First-principles data

Crystal & Space group & Theory & E_form [eV per atom] \\
\hline
V2CrSr3O9 & P-3m1 & r2SCAN+U & -2.89 \\